1. Ga5NPAs3 (P1), P1 order with 45% unlike pairs: PBEsol+D3(BJ) (remark: doubtful: it includes the strain energy of another functional's geometry) E − E(Cm order, 42% unlike pairs) 1.782 meV atom⁻¹